First-principles data

| crystal | space group | functional | remark | result |
|---|---|---|---|---|
| Ho5Ir4Si10 | #127 | DFT (r2SCAN) | 4f levels left out | E_hull 20 meV/atom; N(E_F) 0.35 per eV per atom; γ_bare 15.6 mJ/(mol K²); mass per unit volume 9.30 g/cm3; heat of formation with spin-orbit effects included -0.950 eV atom⁻¹ |
| Ta3TiCu6Ga2 | #8 | PBEsol+DMFT | - | Sommerfeld coefficient 32.76 mJ/(mol K²) |
| Hf2V3Si4 | P21/c | DFT (r2SCAN) | - | E_hull 0.0 meV/atom; energy of cohesion 5.85 eV atom⁻¹; N(E_F) 0.46 per eV per atom; γ_bare 9.81 mJ/(mol K²); mass per unit volume 7.88 g/cm3; heat of formation with spin-orbit effects included -0.801 eV atom⁻¹ |
| TiCrRhZn | F-43m | DFT (r2SCAN) | - | E_hull 37 meV/atom; energy of cohesion 4.23 eV atom⁻¹; N(E_F) 0.06 per eV per atom; γ_bare 0.52 mJ/(mol K²); mass per unit volume 7.91 g/cm3 |
| CdIn4Br6 | #128 | r2SCAN+rVV10 | - | Cv (T = 50 K) 191 J/(mol K); Cv (T = 100 K) 246 J/(mol K); Cv (T = 200 K) 267 J/(mol K); Cv (T = 298 K) 271 J/(mol K); Cv (T = 600 K) 274 J/(mol K); Cv (T = 1000 K) 274 J/(mol K) |
| Hf3Zr3MnTe2 | #189 | DFT (r2SCAN) | - | E_hull 5 meV/atom; energy of cohesion 5.39 eV atom⁻¹; N(E_F) 0.52 per eV per atom; γ_bare 10.98 mJ/(mol K²); mass per unit volume 9.75 g/cm3; heat of formation with spin-orbit effects included -0.509 eV atom⁻¹ |
| YScF6 | Fm-3m | DFT (r2SCAN) | - | Cv (T = 50 K) 47.2 J/(mol K); Cv (T = 100 K) 97.6 J/(mol K); Cv (T = 200 K) 148.8 J/(mol K); Cv (T = 298 K) 171.2 J/(mol K); Cv (T = 600 K) 191.2 J/(mol K); Cv (T = 1000 K) 196.8 J/(mol K) |
| ScZrIn3 | #14 | DFT (r2SCAN) | - | E_hull 57 meV/atom; energy of cohesion 3.79 eV atom⁻¹; N(E_F) 0.57 per eV per atom; γ_bare 6.70 mJ/(mol K²); mass per unit volume 7.05 g/cm3 |
| CaBe2N2 | #140 | first-order quasi-harmonic phonons in HSE06 (with r2SCAN's k-mesh correction) | - | average linear thermal expansion coefficient at 300 K (HSE06) 10.7 ×10⁻⁶ K⁻¹; mean α_L (HSE06, 300–1000 K) 12.7 ×10⁻⁶ K⁻¹; HSE06 Grüneisen parameter γ at 300 K 1.28; rate of pressure rise with temperature at constant volume (HSE06, 300 K) 3.05 MPa/K; Reuss bulk modulus B_R at 300 K (HSE06) 93.1 GPa; C_p(300 K) from HSE06 77.0 J/(mol K) |
| SrCuP | #187 | PET-OMAD-S (machine-learned potential) | - | S at 298.15 K 99.18 J/(mol K) |
| HfRh3 | #221 | DFT (r2SCAN) | - | phonon entropy S_ph(50 K) 10.8 J/(mol K); phonon entropy S_ph(100 K) 44.4 J/(mol K); phonon entropy S_ph(200 K) 100.0 J/(mol K); phonon entropy S_ph(298 K) 137.2 J/(mol K); phonon entropy S_ph(600 K) 205.2 J/(mol K); phonon entropy S_ph(1000 K) 255.6 J/(mol K) |
| Ba2Sr2Au3 | #199 | DFT (r2SCAN) | - | E_hull 24 meV/atom; energy of cohesion 3.26 eV atom⁻¹; N(E_F) 0.65 per eV per atom; γ_bare 10.78 mJ/(mol K²); mass per unit volume 7.21 g/cm3; heat of formation with spin-orbit effects included -0.698 eV atom⁻¹ |